crystal, space group, method, result
tetragonal AgPd₃Y₂Si₄, P-4m2, r2SCAN, nearest neighbours (Pd–Si) 2.39 Å; nearest neighbours (Ag–Si) 2.52 Å; nearest neighbours (Y–Si) 3.15 Å
TlAgSeO4, I-4, r2SCAN, nearest neighbours (Se–O) 1.66 Å; nearest neighbours (Ag–O) 2.34 Å; nearest neighbours (Tl–O) 2.78 Å
tetragonal Cu₂Zr₃, I4/mmm, r2SCAN, nearest neighbours (Cu–Cu) 2.61 Å; nearest neighbours (Zr–Cu) 2.77 Å; nearest neighbours (Zr–Zr) 3.15 Å
BaLaMg10, Pmmm, r2SCAN, nearest neighbours (Mg–Mg) 3.01 Å; nearest neighbours (La–Mg) 3.48 Å; nearest neighbours (Ba–Mg) 3.62 Å
trigonal InMg₂Sc₃, P-3m1, r2SCAN, nearest neighbours (Sc–Mg) 3.03 Å; nearest neighbours (Sc–In) 3.09 Å
orthorhombic BiTi₃Hf₂, Fmmm, r2SCAN, nearest neighbours (Ti–Ti) 2.65 Å; nearest neighbours (Ti–Bi) 2.85 Å; nearest neighbours (Hf–Hf) 2.89 Å
rhombohedral RaNi₂As₂O₈, R-3, r²SCAN+U, nearest neighbours (As–O) 1.66 Å; nearest neighbours (Ni–O) 2.06 Å; nearest neighbours (Ra–O) 2.95 Å
monoclinic CrAuSe₄, P2/m, r2SCAN, nearest neighbours (Se–Se) 2.42 Å; nearest neighbours (Au–Se) 2.50 Å; nearest neighbours (Cr–Se) 2.54 Å
EuCuScSe2S, Cmcm, r2SCAN, nearest neighbours (Cu–S) 2.32 Å; nearest neighbours (Cu–Se) 2.42 Å; nearest neighbours (Sc–S) 2.64 Å; nearest neighbours (Eu–S) 2.95 Å
orthorhombic ordered Hg₀.₅Zn₀.₅Te, Pmn2₁, r²SCAN+rVV10, nearest neighbours (Zn–Te) 2.62 Å; nearest neighbours (Hg–Te) 2.81 Å
orthorhombic ZrMg₅Sc₂, Amm2, r2SCAN, nearest neighbours (Mg–Mg) 3.05 Å; nearest neighbours (Sc–Mg) 3.05 Å; nearest neighbours (Mg–Zr) 3.07 Å
triclinic Co₂V₃WP₆O₂₄, P1, r²SCAN+U, nearest neighbours (P–O) 1.49 Å; nearest neighbours (W–O) 1.91 Å; nearest neighbours (V–O) 1.92 Å; nearest neighbours (Co–O) 2.09 Å
monoclinic AlIn₂Mg₆, C2/c, r2SCAN, nearest neighbours (Mg–Mg) 2.96 Å; nearest neighbours (Mg–Al) 2.98 Å; nearest neighbours (Mg–In) 3.08 Å
rhombohedral V₂Sr₂BaO₈, R-3m, r2SCAN, nearest neighbours (V–O) 1.71 Å; nearest neighbours (Sr–O) 2.50 Å; nearest neighbours (Ba–O) 2.71 Å
TiNi2ZnAl4, I4/mmm, r2SCAN, nearest neighbours (Ni–Al) 2.40 Å; nearest neighbours (Ti–Zn) 2.77 Å
monoclinic K₂OHBr, P2₁/m, r2SCAN, nearest neighbours (O–H) 0.96 Å; nearest neighbours (K–O) 2.55 Å; nearest neighbours (H–Br) 3.04 Å
trigonal Ga₂MoTa₃C₂, P3m1, r2SCAN, nearest neighbours (Mo–C) 2.12 Å; nearest neighbours (Ta–C) 2.17 Å; nearest neighbours (Mo–Ga) 2.73 Å; nearest neighbours (Ta–Ga) 2.80 Å
monoclinic AgGa₂O₆P, C2/c, r2SCAN, nearest neighbours (P–O) 1.53 Å; nearest neighbours (Ga–O) 1.85 Å; nearest neighbours (Ag–O) 2.37 Å
orthorhombic PdFe₂Y₆, Immm, r2SCAN, nearest neighbours (Fe–Fe) 2.15 Å; nearest neighbours (Y–Fe) 2.80 Å; nearest neighbours (Y–Pd) 3.01 Å
orthorhombic Pt₃PdEu₄, Pmm2, r2SCAN, nearest neighbours (Pd–Pt) 2.82 Å; nearest neighbours (Pt–Pt) 2.85 Å; nearest neighbours (Eu–Pt) 3.03 Å; nearest neighbours (Eu–Pd) 3.05 Å
triclinic AuNa₂TeI₆, P1, r²SCAN+rVV10, nearest neighbours (Au–I) 2.62 Å; nearest neighbours (Te–I) 2.93 Å; nearest neighbours (Na–I) 3.11 Å
FePt, C2/m, r2SCAN, nearest neighbours (Fe–Pt) 2.59 Å
tetragonal MnSr₄F₁₀, I4/m, r²SCAN+U, nearest neighbours (Mn–F) 2.33 Å; nearest neighbours (Sr–F) 2.47 Å
Fe3RuPt12, P4/mmm, r2SCAN, nearest neighbours (Fe–Pt) 2.74 Å; nearest neighbours (Pt–Pt) 2.74 Å; nearest neighbours (Ru–Pt) 2.76 Å
tetragonal ZnTa₄Si, P4/mcc, r2SCAN, nearest neighbours (Si–Si) 2.52 Å; nearest neighbours (Zn–Zn) 2.52 Å; nearest neighbours (Ta–Si) 2.63 Å
Sc2CoPdC, P4/mmm, r2SCAN, nearest neighbours (Co–C) 1.78 Å; nearest neighbours (Sc–C) 2.29 Å; nearest neighbours (Sc–Pd) 2.90 Å
tetragonal Pt₂UGe₂, P4/nmm, r2SCAN, nearest neighbours (Pt–Ge) 2.43 Å; nearest neighbours (U–Ge) 3.28 Å
orthorhombic In₄Ni₄Y₃, Immm, r2SCAN, nearest neighbours (Ni–In) 2.61 Å; nearest neighbours (Y–Ni) 2.91 Å
NiP3O9, P212121, r²SCAN+U, nearest neighbours (P–O) 1.47 Å; nearest neighbours (Ni–O) 1.87 Å
tetragonal PdRh₂Nb, P4/mmm, r2SCAN, nearest neighbours (Nb–Rh) 2.73 Å; nearest neighbours (Rh–Pd) 2.73 Å
monoclinic Zn₂Rb₂Cs₄O₅, C2/m, r2SCAN, nearest neighbours (Zn–O) 1.88 Å; nearest neighbours (Rb–O) 2.74 Å; nearest neighbours (Cs–O) 2.91 Å
trigonal HfCaCl₆, P-31c, r²SCAN+rVV10, nearest neighbours (Hf–Cl) 2.46 Å; nearest neighbours (Ca–Cl) 2.72 Å